Simulation summary

* ZnInGaSe2S2 in P1: r2SCAN distance to the next valence band 0.03 eV
* Ir4P4Te3S in R3, No. 146, +3% biaxial (0001) strain at constant perpendicular cell length: HSE06 computed smallest direct gap 2.054 eV, energy relative to the unstrained cell 36.78 meV/atom, mean in-plane stress, positive in tension 10.39 GPa
* MgZn3Te4 in I-42m: r²SCAN+rVV10 shifted to the HSE06 gap computed onset above band gap 0.03 eV, onset of direct absorption at 10 per μm 3.47 eV, direct absorption at 589 nm 0.00 per μm, efficiency of an ideal solar cell 0.5 μm thick by direct absorption 12.1 %
* TiRu3Al2 in P4/mmm: r2SCAN permittivity at 633 nm (ε1) 11, permittivity at 633 nm (ε2) 11
* CaMg2Cu in P4/nmm, No. 129: r2SCAN nearest neighbours (Mg–Cu) 2.75 Å, nearest neighbours (Ca–Cu) 3.08 Å
* SrPtTeO6 in P312, No. 149, -4.5% biaxial (0001) strain at constant perpendicular cell length: HSE06+BSE energy of the lowest bright exciton 4.141 eV
* Ba2SrAg in P4mm, No. 99: PET-OMAD-S (machine-learned potential) energy of formation -0.08 eV per atom
* C9H24Cl2N2O in P-1, No. 2: r²SCAN+rVV10 shifted to the HSE06 gap onset of direct absorption at 1 per μm 7.02 eV, computed onset above band gap 0.10 eV, onset of direct absorption at 10 per μm 7.61 eV, direct absorption at 589 nm 0.00 per μm, efficiency of an ideal solar cell 0.5 μm thick by direct absorption 0.0 %